DFT results

crystal & symmetry & case & theory & remark & result \\
\hline
AgScS2 & P-3m1 & Mn on Sc's site & r2SCAN with HSE06 band edges & - & ZPL (e⁻ capture at q = 0) 1.19 eV; lattice relaxation energy for electron capture by the 0 charge state 0.42 eV; average vibrational quantum for electron capture by a centre of charge 0 30 meV; E$_{em}$ (radiative e⁻ capture, initial charge 0) 0.77 eV \\
CuAu-type InCuSe$_2$ & - & conduction electrons & r2SCAN with spin–orbit coupling & The undoped crystal's own electrons and holes change the coefficient by 10 μV/K or more up to 10¹⁸ per cm³ at 300 K, up to 10¹⁹ at 600 K and up to 10¹⁹ at 900 K, and the second set's often at heavier doping and lower temperature too. Those values hang on the gap, and on giving electrons and holes the same relaxation time. r2SCAN usually makes a gap too narrow & peak τ-scaled power factor σS²/τ at 300 K 0.62 ×10¹⁰ W/(m K² s); peak τ-scaled power factor σS²/τ at 600 K 2.9 ×10¹⁰ W/(m K² s); peak τ-scaled power factor σS²/τ at 900 K 7.8 ×10¹⁰ W/(m K² s) \\
Mo$_2$NdRbO$_8$ & Pbcn & - & r2SCAN meta-GGA & - & distance between the nearest molybdenum and oxygen atoms 1.72 Å; distance between the nearest neodymium and oxygen atoms 2.38 Å; distance between the nearest rubidium and oxygen atoms 2.85 Å \\
Pd(001) bonded to YAlO$_3$(100) (orthorhombic perovskite structure) & - & - & r2SCAN+rVV10 & - & interfacial distance 1.90 Å \\
CaAg2In & Fm-3m & at 3 GPa & HSE06 hybrid DFT & - & frequency of the lowest Γ-point optical mode (negative values denote imaginary frequencies) 75.84 cm⁻¹ \\
sulvanite NbCu$_3$Te$_4$ & - & p-type transport & r2SCAN with spin–orbit coupling & The undoped crystal's own electrons and holes change the coefficient by 10 μV/K or more up to 10¹⁸ per cm³ at 900 K, and the second set's often at heavier doping and lower temperature too. Those values hang on the gap, and on giving electrons and holes the same relaxation time. r2SCAN usually makes a gap too narrow. HSE06 gives these bands a gap of 1.41 eV & thermoelectric power at 900 K and a carrier density of 1e+18 cm⁻³ 535 μV K⁻¹; thermoelectric power at 900 K and a carrier density of 1e+19 cm⁻³ 441 μV K⁻¹; thermoelectric power at 900 K and a carrier density of 1e+20 cm⁻³ 255 μV K⁻¹; thermoelectric power at 900 K and a carrier density of 1e+21 cm⁻³ 118 μV K⁻¹ \\
Bi$_2$CuZr$_6$ & P$\bar{6}$2m & - & PBEsol with spin–orbit coupling & - & superconducting energy gap 0.022 meV; London length λ$_L$ 85 nm; coherence length ξ 1800 nm; phonon-enhanced Sommerfeld coefficient 26 mJ/(K² mol of formula units); density of states at the Fermi level for both spins 0.88 per eV per atom; unscreened plasma energy ħω_pl 2.7 eV \\
ZnCd$_3$S$_4$ & P$\bar{4}$3m & - & r2SCAN meta-GGA & - & high-frequency edge of the phonon DOS 310 cm⁻¹; highest zone-centre LO frequency 307 cm⁻¹; first moment of the normalized phonon density of states 182 cm⁻¹; Debye temperature θ$_D$ from the average phonon frequency 349 K; largest gap in the phonon spectrum 72 cm⁻¹; zero-point energy 33.8 meV atom⁻¹ \\
Lu$_3$LaS$_4$TeSe & P1 & - & r2SCAN meta-GGA & - & electron effective mass m* 0.45 m₀ \\
Ba$_2$AsSe$_3$Br & Pnma & substitutional O impurity at the Br site & r2SCAN+rVV10 with HSE06 band edges & further charges may be stable & ZPL (e⁻ capture at q = 0) 2.12 eV; lattice relaxation energy for electron capture by the 0 charge state 0.73 eV; average vibrational quantum for electron capture by a centre of charge 0 14 meV; lower bound on the Huang–Rhys factor S for electron capture in charge state 0 51.8; classical NMP barrier (e⁻ capture, initial charge state 0) 0.67 eV; E$_{em}$ (radiative e⁻ capture, initial charge 0) 1.39 eV \\
Fd-3m Ge(110) on P-4m2 AlGaAs2(100) [zincblende (110)], fit 3 & - & - & HSE06 hybrid DFT & this method missed its lab check & ΔE$_v$ (Ge relative to AlGaAs$_2$) 0.89 eV; ΔE$_c$ (Ge relative to AlGaAs$_2$) -0.16 eV \\
Ru$_2$VSc & Fm$\bar{3}$m & - & r2SCAN meta-GGA & - & average energy of a set of vacancies 2.12 eV \\